Simulation summary

Q: What does r2SCAN give for CrPt$_{8}$ (I4/mmm, no. 139)?
A: The bulk modulus is 258 GPa.

Q: What does PBEsol give for AgAuPt$_{8}$ (P2/m, no. 10)?
A: The bulk modulus is 254 GPa.

Task: estimate the r2SCAN+rVV10 result for chalcopyrite As$_{2}$SnZn.
Answer: bulk modulus 65 GPa

Q: What does PBEsol give for Al$_{2}$NiTi (Cmcm, no. 63)?
A: The bulk modulus is 137 GPa.

Task: estimate the r2SCAN result for ordered Hf$_{0.5}$Zr$_{0.5}$Co$_{2}$ (F$\bar{4}$3m, no. 216).
Answer: bulk modulus 175 GPa

Task: estimate the r2SCAN result for Sc31IrAg32 (Im-3m).
Answer: bulk modulus 88 GPa

Task: estimate the r2SCAN result for CdNTi$_{2}$ (P6$_{3}$/mmc, no. 194).
Answer: bulk modulus 142 GPa

When La3S4 (I-43d) is measured, the bulk modulus is 74 GPa.
Task: estimate the SCAN result for La3S4 (I-43d).
Answer: bulk modulus 80 GPa

Task: estimate the r2SCAN+rVV10 result for Bi$_{6}$O$_{19}$Sr$_{4}$ (I23, no. 197).
Answer: bulk modulus 48 GPa

Task: estimate the PBEsol result for ordered Rb$_{0.75}$Na$_{0.25}$I (Cmmm, no. 65).
Answer: bulk modulus 12 GPa

Q: What does r2SCAN+U+rVV10 give for Ni(NO$_{3}$)$_{2}$·2H$_{2}$O (P2$_{1}$/c, no. 14)?
A: The bulk modulus is 33 GPa.

Q: What does r2SCAN give for BaO$_{8}$P$_{2}$Th (C2/c, no. 15)?
A: The bulk modulus is 75 GPa.